{"compound": "monoclinic O4 Sc1 Ta1", "space_group": "P2_1/c, No. 14", "method": "LDA", "cell volume V (Z = 2) [Å³]": 137.5}
{"compound": "tetragonal Fe1 Li1 Sb1", "space_group": "P4/nmm, No. 129", "method": "SevenNet-0 (machine-learned potential)", "cell volume V [Å³]": 100.0, "number of atoms in the cell": 6}
{"compound": "orthorhombic Al1 N2 O1 Ta1", "space_group": "Fmmm, No. 69", "method": "optB88-vdW", "cell volume V [Å³]": 486.4, "number of formula units Z": 8}
{"compound": "CaMg6Hf(BO3)6", "space_group": "R-3", "method": "r²SCAN", "cell volume V (hexagonal axes, Z = 3) [Å³]": 1070, "volume per atom [Å³]": 11.15}